Computed values

r2SCAN run on Co₂CsO₆ (Fd3̄m) finished: unit cell volume (Z = 8) = 886.3 Å³
PET-OMAD-S (machine-learned potential) run on Cu2SiSe3 (Cmc21) finished: unit cell volume (24 atoms) = 486.4 Å³, volume per atom = 20.27 Å³
r2SCAN run on AgPt₆Hf (P4/mmm) finished: unit cell volume = 126.9 Å³, number of formula units Z = 1
r2SCAN+U run on Co₃Ba₂O₈ (P1̄) finished: unit cell volume = 179.5 Å³, number of formula units Z = 1, volume per atom = 13.81 Å³